First-principles data

With r2SCAN meta-GGA, we obtain for TlPdSb2O8 (Immm, No. 71) a total spin moment of 0.00 μB per formula unit.
Calculations on Zr2SiAsSe2 (P-4m2, No. 115) with rev-vdW-DF2 yield a total spin moment of 0.00 μB per formula unit.